| crystal | symmetry | system | functional | result | observed |
|---|---|---|---|---|---|
| K3Mn2Br3Cl4 | Immm, #71 | - | r²SCAN+U+rVV10 | energy above the ground-state hull 45 meV per atom; mass density 2.94 g/cm³ | - |
| EuBi2 | I4_1/amd, #141 | - | r²SCAN+rVV10 | magnitude of m_s(Eu) with SOC 6.84 Bohr magnetons | - |
| Sr2OPo | P4/nmm | - | GGA-PBEsol | average volume per atom 27.3 Å³ per atom | - |
| Li4IBrCl2 | Pmn2_1, #31 | - | r²SCAN+rVV10 | electron effective mass for density of states calculations 0.44 m_e; conduction-band effective DOS at 300 K 7.4e+18 cm⁻³; splitting between the lowest and second-lowest conduction bands 1.17 eV; m_h* 1.6 m_e; hole DOS effective mass 3.2 m_e; effective density of states at the valence band edge at 300 K 1.5e+20 cm⁻³ | - |
| delta-Ni2Si | - | under uniaxial strain of -1% in the [010] direction | HSE06 hybrid DFT | calculated electronic band gap 0.00 eV | unstrained Ni2Si (Pnma): band gap = 0 eV (metallic, no gap) |
| SrNi3 | R-3m | - | r2SCAN meta-GGA | fractional change in magnetic moment per fractional change in volume 8.82; bulk modulus under hydrostatic loading 71.3 GPa | - |
| Zr10Al3Sb3 | P-62m, #189 | - | r2SCAN meta-GGA | modulus of the antimony nuclear quadrupole coupling e²Qq/h 138 MHz; frequency of the uppermost Sb NQR line 36.8 MHz | - |
| NaCeVO5 | C2/c | - | r2SCAN meta-GGA | vanadium electric field gradient (V_zz) -1.39 ×10²¹ V/m²; (V_xx − V_yy)/V_zz at the V site 0.99; modulus of the vanadium nuclear quadrupole coupling e²Qq/h 1.75 MHz; frequency of the uppermost V NQR line 0.336 MHz | - |